First-principles data

## ZnO (zinc monoxide) (space group F$\bar{4}$3m, #216)
DFT-PBEsol results
volume of the unit cell: 94.74 Å³
number of formula units Z: 4
volume per atom: 11.84 Å³